compound, space group, case, functional, full width at half maximum (FWHM) of the emission band at room temperature [eV], Huang–Rhys parameter S of the defect center
Mg3PN, No. 62, C_N defect, r2SCAN+rVV10, 0.42, 12.1